{"compound": "Rb2PuO4", "space_group": "I4/mmm", "method": "r2SCAN+U", "electrons per atom (filled shells, O 2p)": 4.7, "band centre from the valence band top (filled shells, O 2p) [eV]": -2.56}